Calculations on Tl3SBr (C2/m, #12) with r2SCAN+rVV10 shifted to the HSE06 gap yield a calculated onset above band gap of 0.56 eV, an onset of direct absorption at 10 per μm of 2.14 eV, a direct absorption at 589 nm of 8.1 per μm and an efficiency of an ideal solar cell 0.5 μm thick by direct absorption of 17.4 %.